DFT results

r2SCAN meta-GGA predicts that MnCu₁₂Ga₃ in P4/mmm, No. 123 has a Bader partial charge averaged over Mn sites of 0.70 e, a Bader partial charge averaged over Cu sites of -0.12 e and a Bader partial charge averaged over Ga sites of 0.24 e.
r2SCAN meta-GGA gives Hf₄AuSiC₂ in P-6m2, No. 187 a Bader partial charge averaged over Hf sites of 1.76 e, a Bader partial charge averaged over Au sites of -1.39 e, a Bader partial charge averaged over Si sites of -1.23 e and a Bader partial charge averaged over C sites of -2.22 e.